Simulation summary

CaSnS3 (R-3), at 600 K | DFT (r2SCAN) | cubic anharmonic force as a percentage of the harmonic force at classical thermal displacements 26 | percentage of the inverse lifetime of heat-carrying phonons due to four-phonon collisions 8 | off-diagonal contribution to lattice thermal conductivity in percent 16
CaMg2MnSe4 (I4/mmm) | DFT (r2SCAN) | average phonon frequency of the Ca atoms 202 cm^-1 | average phonon frequency of the Mg atoms 172 cm^-1 | average phonon frequency of the Mn atoms 120 cm^-1 | average phonon frequency of the Se atoms 128 cm^-1
BaYCuSe3 (Cmcm) | r²SCAN+rVV10 | energy above hull (E_hull) 0.0 meV/atom | cohesive energy (E_coh) 4.99 eV/atom | ρ 5.73 g/cm^3
Mg7Rh2Sn2 (Immm) | DFT (r2SCAN) | plasma frequency ωp 4.89 eV | Fermi velocity vF (rms) 7.47 ×10⁵ m/s | ρ0 × λ 16.2 ×10⁻¹⁶ Ω m² | lowest plasma frequency ωp 4.44 eV | ωp,max 5.25 eV | ρ × λ (best axis) 13.9 ×10⁻¹⁶ Ω m²